Computed values

C6H4N4O3Zn (P21/c) by r2SCAN+rVV10 → n(Zn 3d) per atom summed over filled states 9.9, band center ε_3d − E_VBM of occupied Zn states -4.41 eV, n(C 2p) per atom summed over filled states 2.7, band center ε_2p − E_VBM of occupied C states -5.13 eV, n(O 2p) per atom summed over filled states 4.8, band center ε_2p − E_VBM of occupied O states -3.03 eV
Bi2Pd8Sb (C2/m) by r2SCAN → n(Pd 4d) per atom summed over filled states 9.4, centroid of the occupied Pd 4d PDOS (EF = 0) -2.77 eV, n(Bi 6s) per atom summed over filled states 1.7, centroid of the occupied Bi 6s PDOS (EF = 0) -11.27 eV, n(Bi 6p) per atom summed over filled states 3.1, centroid of the occupied Bi 6p PDOS (EF = 0) -3.99 eV
BiAg4Sr2Sb3 (P-4m2) by r2SCAN+rVV10 → n(Sb 5s) per atom summed over filled states 1.8, centroid of the occupied Sb 5s PDOS (EF = 0) -9.53 eV, n(Sb 5p) per atom summed over filled states 4.2, centroid of the occupied Sb 5p PDOS (EF = 0) -2.80 eV
AlHgCl5 (P-1) by r2SCAN+rVV10 → n(Hg 5d) per atom summed over filled states 9.9, band center ε_5d − E_VBM of occupied Hg states -5.19 eV, n(Al 3p) per atom summed over filled states 1.4, n(Cl 3p) per atom summed over filled states 5.5, band center ε_3p − E_VBM of occupied Cl states -1.57 eV